La2NiGaO6 [C2/m, no. 12], alternating spin-up and spin-down (110) planes by GAM (remark: doubtful: it includes the strain energy of another functional's geometry) => energy relative to the ferromagnetic start -0.69 meV per Ni atom